Task: estimate the PBE result for rock-salt ZrN (001) (11.4 Å thin film) (remark: doubtful: it includes the strain energy of another functional's geometry).
Answer: γ_surf 1.31 J m-2